* amorphous Sn0.65In0.26Al0.09Ox: r²SCAN+rVV10 (remark: a learned potential made the glass) harmonic specific heat at 100 K 0.159 J/g·K, harmonic specific heat at 150 K 0.238 J/g·K, harmonic specific heat at 200 K 0.300 J/g·K, harmonic specific heat at 250 K 0.348 J/g·K, harmonic specific heat at 300 K 0.383 J/g·K, harmonic specific heat at 400 K 0.427 J/g·K
* V2TeSe3 [#6]: r²SCAN+rVV10 rigidity modulus 23.4 GPa, E-modulus 59.0 GPa, Poisson coefficient 0.26, crystal density 5.91 g/cm³, inverse volume compressibility 34.6 GPa, universal elastic anisotropy index 2.6
* RbTeSe [C2]: r²SCAN + spin-orbit coupling VB spin splitting 43 meV, valence-band spin-splitting coefficient α 0.22 eV Å, spin-orbit-induced spin splitting in the conduction band 85 meV, spin-splitting parameter α of the conduction band 0.78 eV Å
* LaIrCu [#74]: DFT (r2SCAN) stiffness coefficient c11 191 GPa, stiffness coefficient c12 100 GPa, stiffness coefficient c13 129 GPa, stiffness coefficient c22 213 GPa, stiffness coefficient c23 76.0 GPa, stiffness coefficient c33 169 GPa
* SrSi6 [#63]: DFT (r2SCAN) density of states at the Fermi energy 0.26 per eV per atom
* lanthanum stannate pyrochlore, -3% uniaxial strain along [110]: DFT (PBEsol) total energy per atom referenced to zero strain 9.022 meV per atom, σ (uniaxial, tension positive) -6.763 GPa
* Mg2SnSiN4 [I-42m], at 300 K: DFT (r2SCAN) heat-carrier mean free path (median) 210 nm, median vg (heat carriers) 4.3 km/s, τ_median of heat-conducting phonons 41 ps
* TiWSi [#129]: PET-OMat-S (machine-learned potential) formation energy from the elements -0.4 eV atom⁻¹
* BaGeO3 [P212121], (011) surface, ending in BaO over O: DFT (r2SCAN) occupied surface-state energy relative to the VBM 0.63 eV, energy of the lowest unoccupied surface state below the CBM 0.13 eV, average surface stress (fxx + fyy)/2 (positive in tension) 0.0 N/m
* Pmn21 AgCu2PS4(010) on C2221 Y3TaO7(110): r²SCAN+rVV10 with HSE06 band edges VBO (AgCu2PS4 relative to Y3TaO7) 2.35 eV, CBO (AgCu2PS4 relative to Y3TaO7) -0.22 eV
* barium tetratitanate [#59]: PBE0 (remark: of the electrons alone, at long wavelengths) refractive index (RI) 2.17, birefringence 0.0514 [experiment: refractive index = 2.41 (orthorhombic, at 589 nm, middle principal value)]
* Zr2N [#58]: SevenNet-0 (machine-learned potential) mean atomic volume 16 A^3/atom
* Y2Mn2GeSiC [#8]: DFT (r2SCAN) resistivity × MFP, worst axis 112 ×10⁻¹⁶ Ω m², spin polarisation of the current -6 %
* Rh5PdGa4 [#123]: DFT (r2SCAN) density of states at the Fermi energy 0.56 per eV per atom
* Mg5Se2Te3 [#119], -0.8% uniaxial strain along [001]: DFT (r2SCAN) ⟨ε⊥⟩ 0.318 %
* CuGe2AsTe [P21/c]: r²SCAN+rVV10 net magnetic moment μ 0.0 μB per atom